DFT results

Sc2SSe2 (Immm, #71) was studied in DFT (PBEsol), where its lowest optical phonon frequency at Γ (imaginary shown as negative) equals 107.7 cm⁻¹, its directionally averaged linear coefficient of thermal expansion (CTE) at 300 K equals 12.16 ppm/K, its average Grüneisen parameter at 300 K equals 1.082, its molar heat capacity at constant pressure and 300 K equals 117.55 J/(mol K) and its S at 298.15 K equals 159.60 J/(mol K).